In2Ga3P4Sb (No. 160), -1.6% biaxial strain parallel to (0001); PET-MAD-S 1.6 (machine-learned potential); lowest optical phonon at the zone centre (negative if imaginary) 38.54 cm⁻¹
TaNi6Tl (No. 123); MACE-MPA-0 (machine-learned potential); formation energy -0.12 eV per atom
MgSc2GeN4 (No. 121); r2SCAN+D3(BJ); lowest optical phonon at the zone centre (negative if imaginary) 235.8 cm⁻¹; mean electronic relative permittivity 5.498; long-wavelength refractive index (mean over directions) 2.345; birefringence (extraordinary less ordinary index) 0.029
Mo2Ru3Cu2Rh (No. 38); r2SCAN+SOC; volume 13.6 Å³ per atom
SrAg2Sn2 (No. 129); r2SCAN meta-GGA; states at the Fermi level per eV per atom of its element (Sr 4d) 0.36; states at the Fermi level per eV per atom of its element (Ag 4d) 0.077; states at the Fermi level per eV per atom of its element (Sn 5s) 0.058; states at the Fermi level per eV per atom of its element (Sn 5p) 0.58
Sc6Ga2N (No. 225); HSE06 hybrid DFT; volume 18.9 Å³ per atom
Nb2VS4 (No. 59); r2SCAN+rVV10; shear modulus 76 GPa; Young's modulus 184 GPa
Ca3Lu4O9 (No. 146), conduction-band electrons; HSE06+SOC; Seebeck coefficient at 600 K (doping 1e+18 per cm³) -472 μV/K; Seebeck coefficient at 600 K (doping 1e+19 per cm³) -278 μV/K; Seebeck coefficient at 600 K (doping 1e+20 per cm³) -110 μV/K
CuV2O6 (P-1); HSE06 hybrid DFT; calculated band gap 3.51 eV
Ba2ScO3F (I4mm), Sc vacancy; HSE06 hybrid DFT; transition level below conduction band (+3/+1) 4.49 eV; transition level above valence band (+1/-2) 1.40 eV; transition level below conduction band (+1/-2) 3.63 eV; transition level above valence band (-2/-3) 1.64 eV; transition level below conduction band (-2/-3) 3.40 eV
GeS (No. 11); r2SCAN+rVV10; rms displacement at 298 K (Ge, b) 0.100 Å; rms displacement at 298 K (Ge, c) 0.137 Å; rms displacement at 298 K (S, b) 0.101 Å
La4Ni3Ag (No. 25); r2SCAN meta-GGA; bulk modulus 54 GPa
FeV2Se4 (No. 8), for T = 300 K; r2SCAN meta-GGA; frequency below which heat is carried (50%) 53 cm-1; frequency below which heat is carried (90%) 130 cm-1
SrSeO3 (No. 11), p-type carriers; r2SCAN+SOC; highest power factor over relaxation time (300 K) 13 ×10¹⁰ W/(m K² s); highest power factor over relaxation time (600 K) 25 ×10¹⁰ W/(m K² s); highest power factor over relaxation time (900 K) 32 ×10¹⁰ W/(m K² s)
Mn3Pt4Ni4 (No. 71), -2.25% biaxial strain parallel to (001); GGA-PBEsol (remark: not the ground state; doubtful: the cells may be in different spin or electronic states, so their differences needn't come from the stated change); spin polarisation near the Fermi level 29.80 %
Y2Ti2Si2O11 (P21/c), (20-1) surface; r2SCAN meta-GGA; surface energy 0.89 J/m²